At the r2SCAN level, Pd2SrSiP in I4mm (remark: metallic, and in good metals electrons carry most of the heat) shows a B/G ratio of 2.18, a longitudinal elastic wave velocity (vl) of 5.17 km s⁻¹, a shear sound velocity of 2.76 km s⁻¹, an average elastic wave velocity vm of 3.08 km s⁻¹, a Debye temperature of 350 K and a minimum lattice thermal conductivity of 0.87 W/(m K).
According to r2SCAN, Ru5ZnAl6 in Immm (remark: metallic, and in good metals electrons carry most of the heat) has a B/G ratio of 1.75, a longitudinal elastic wave velocity (vl) of 6.78 km s⁻¹, a shear sound velocity of 3.86 km s⁻¹, an average elastic wave velocity vm of 4.29 km s⁻¹, a Debye temperature of 538 K and a minimum lattice thermal conductivity of 1.4 W/(m K).
At the r2SCAN level, Ti5Ag in Cmmm (remark: metallic, and in good metals electrons carry most of the heat) shows a B/G ratio of 2.48, a longitudinal elastic wave velocity (vl) of 5.62 km s⁻¹, a shear sound velocity of 2.88 km s⁻¹, an average elastic wave velocity vm of 3.22 km s⁻¹, a Debye temperature of 371 K and a minimum lattice thermal conductivity of 0.94 W/(m K).
According to r2SCAN, Ga5Ta6 in P63/mmc (remark: metallic, and in good metals electrons carry most of the heat) has a B/G ratio of 1.93, a longitudinal elastic wave velocity (vl) of 4.83 km s⁻¹, a shear sound velocity of 2.67 km s⁻¹, an average elastic wave velocity vm of 2.98 km s⁻¹, a Debye temperature of 345 K and a minimum lattice thermal conductivity of 0.86 W/(m K).
According to r2SCAN, RbIO3 in R3m has a B/G ratio of 1.59, a longitudinal elastic wave velocity (vl) of 3.25 km s⁻¹, a shear sound velocity of 1.90 km s⁻¹, an average elastic wave velocity vm of 2.11 km s⁻¹, a Debye temperature of 236 K and a minimum lattice thermal conductivity of 0.56 W/(m K).
At the r2SCAN level, Ag3Ca6Si5 in Cm (remark: metallic, and in good metals electrons carry most of the heat) shows a B/G ratio of 1.68, a longitudinal elastic wave velocity (vl) of 5.35 km s⁻¹, a shear sound velocity of 3.08 km s⁻¹, an average elastic wave velocity vm of 3.42 km s⁻¹, a Debye temperature of 358 K and a minimum lattice thermal conductivity of 0.79 W/(m K).
According to r2SCAN, Sn4Pt2Rh in C2/m (remark: metallic, and in good metals electrons carry most of the heat) has a B/G ratio of 2.64, a longitudinal elastic wave velocity (vl) of 3.70 km s⁻¹, a shear sound velocity of 1.86 km s⁻¹, an average elastic wave velocity vm of 2.08 km s⁻¹, a Debye temperature of 224 K and a minimum lattice thermal conductivity of 0.54 W/(m K).
According to r2SCAN+rVV10, Ho2Te5 in Cmcm (remark: metallic, and in good metals electrons carry most of the heat) has a B/G ratio of 1.95, a longitudinal elastic wave velocity (vl) of 3.33 km s⁻¹, a shear sound velocity of 1.84 km s⁻¹, an average elastic wave velocity vm of 2.05 km s⁻¹, a Debye temperature of 198 K and a minimum lattice thermal conductivity of 0.41 W/(m K).
At the r2SCAN+rVV10 level, SnAgGe2Te4 in P2/m (remark: metallic, and in good metals electrons carry most of the heat) shows a B/G ratio of 2.28, a longitudinal elastic wave velocity (vl) of 3.62 km s⁻¹, a shear sound velocity of 1.90 km s⁻¹, an average elastic wave velocity vm of 2.13 km s⁻¹, a Debye temperature of 212 K and a minimum lattice thermal conductivity of 0.46 W/(m K).
According to r2SCAN, InAg2La2 in Cmmm (remark: metallic, and in good metals electrons carry most of the heat) has a B/G ratio of 2.48, a longitudinal elastic wave velocity (vl) of 3.30 km s⁻¹, a shear sound velocity of 1.69 km s⁻¹, an average elastic wave velocity vm of 1.89 km s⁻¹, a Debye temperature of 189 K and a minimum lattice thermal conductivity of 0.42 W/(m K).
At the r2SCAN level, Sn3La4 in I-43d (remark: metallic, and in good metals electrons carry most of the heat) shows a B/G ratio of 1.70, a longitudinal elastic wave velocity (vl) of 3.69 km s⁻¹, a shear sound velocity of 2.12 km s⁻¹, an average elastic wave velocity vm of 2.35 km s⁻¹, a Debye temperature of 216 K and a minimum lattice thermal conductivity of 0.42 W/(m K).
According to r2SCAN, Ir4FeTi5 in P4/mmm (remark: metallic, and in good metals electrons carry most of the heat) has a B/G ratio of 2.42, a longitudinal elastic wave velocity (vl) of 5.20 km s⁻¹, a shear sound velocity of 2.68 km s⁻¹, an average elastic wave velocity vm of 3.01 km s⁻¹, a Debye temperature of 367 K and a minimum lattice thermal conductivity of 0.99 W/(m K).
According to r2SCAN, Ga4IrNi3Y2 in P-4m2 (remark: metallic, and in good metals electrons carry most of the heat) has a B/G ratio of 3.12, a longitudinal elastic wave velocity (vl) of 4.72 km s⁻¹, a shear sound velocity of 2.24 km s⁻¹, an average elastic wave velocity vm of 2.52 km s⁻¹, a Debye temperature of 295 K and a minimum lattice thermal conductivity of 0.79 W/(m K).
At the r2SCAN level, Th2B2C3 in Pnnm (remark: metallic, and in good metals electrons carry most of the heat) shows a B/G ratio of 1.69, a longitudinal elastic wave velocity (vl) of 5.72 km s⁻¹, a shear sound velocity of 3.29 km s⁻¹, an average elastic wave velocity vm of 3.65 km s⁻¹, a Debye temperature of 454 K and a minimum lattice thermal conductivity of 1.2 W/(m K).
At the r2SCAN level, Ga6Pt7Sc4 in Im-3m (remark: metallic, and in good metals electrons carry most of the heat) shows a B/G ratio of 1.80, a longitudinal elastic wave velocity (vl) of 4.88 km s⁻¹, a shear sound velocity of 2.76 km s⁻¹, an average elastic wave velocity vm of 3.07 km s⁻¹, a Debye temperature of 359 K and a minimum lattice thermal conductivity of 0.90 W/(m K).
According to r2SCAN, BaGe2F6 in C2/c has a B/G ratio of 2.16, a longitudinal elastic wave velocity (vl) of 3.18 km s⁻¹, a shear sound velocity of 1.70 km s⁻¹, an average elastic wave velocity vm of 1.90 km s⁻¹, a Debye temperature of 217 K and a minimum lattice thermal conductivity of 0.54 W/(m K).